DFT results

Crystal & Symmetry & Theory & Remark & Result \\
\hline
tetragonal AlCrMoO6 & P4_2nm & r2SCAN+U & - & hull distance 33 meV/atom; density ρ 5.02 g/cm^3 \\
tetragonal CrGeNbO6 & P4_2nm & r2SCAN+U & - & hull distance 22 meV/atom; density ρ 5.58 g/cm^3 \\
trigonal CsGaUI6 & P-31c & r2SCAN+U & - & hull distance 117 meV/atom; density ρ 4.13 g/cm^3 \\
tetragonal Cs4MnSbCl12 & P4/mmm & r2SCAN+U+rVV10 & - & hull distance 0.0 meV/atom; density ρ 3.52 g/cm^3; formation energy E_f calculated with spin–orbit coupling (SOC) -1.676 eV per atom \\
rhombohedral GaI2 & R3c & r2SCAN+rVV10 & - & hull distance 14 meV/atom; crystal binding energy relative to isolated atoms 2.46 eV per atom; density ρ 4.65 g/cm^3; formation energy E_f calculated with spin–orbit coupling (SOC) -0.472 eV per atom \\
rhombohedral KZn2PuCl8 & R-3 & r2SCAN+rVV10 & - & hull distance 63 meV/atom; crystal binding energy relative to isolated atoms 3.43 eV per atom; density ρ 3.64 g/cm^3; formation energy E_f calculated with spin–orbit coupling (SOC) -1.877 eV per atom \\
monoclinic HgNF & P2_1/c & r2SCAN+rVV10 & - & hull distance 101 meV/atom; crystal binding energy relative to isolated atoms 2.97 eV per atom; density ρ 6.52 g/cm^3; formation energy E_f calculated with spin–orbit coupling (SOC) -0.825 eV per atom \\
CsTlSiSe2S & C2/m & r2SCAN+rVV10 & - & hull distance 0.0 meV/atom; crystal binding energy relative to isolated atoms 3.68 eV per atom; density ρ 4.84 g/cm^3; formation energy E_f calculated with spin–orbit coupling (SOC) -0.919 eV per atom \\
orthorhombic Ba2Al2O5 & Imma & r²SCAN & - & hull distance 141 meV/atom; crystal binding energy relative to isolated atoms 5.91 eV per atom; density ρ 5.54 g/cm^3 \\
triclinic NaAgAu2Br6 & P1 & r2SCAN+rVV10 & - & hull distance 71 meV/atom; crystal binding energy relative to isolated atoms 2.58 eV per atom; density ρ 5.82 g/cm^3; formation energy E_f calculated with spin–orbit coupling (SOC) -0.486 eV per atom \\
Rb3Ce2NdSe6 & C2/m & r2SCAN+rVV10 & 4f levels left out & hull distance 0.0 meV/atom; density ρ 4.89 g/cm^3; net magnetic moment excluding Nd 4f moments 0.00 μB per formula unit \\
triclinic Gd2Te4SO14 & P-1 & r²SCAN & - & hull distance 0.0 meV/atom; crystal binding energy relative to isolated atoms 4.74 eV per atom; density ρ 5.79 g/cm^3; formation energy E_f calculated with spin–orbit coupling (SOC) -1.882 eV per atom \\